* KAlSiO4 (I-4): PBEsol cell volume 216.1 Å³, number of atoms in the cell 14
* SbC2H2I3 (P4/mmm): r²SCAN+rVV10 cell volume 214.5 Å³, number of atoms in the cell 8
* Ni2Te (R-3m): r2SCAN cell volume (hexagonal axes, Z = 6) 327.1 Å³
* Sc2Mg7 (R3m): r2SCAN cell volume (hexagonal axes, 54 atoms) 1256 Å³